Crystal; Symmetry; Theory; Enthalpy of formation [eV atom⁻¹]
HoAlO3; Pnma; DFT-r2SCAN; -3.68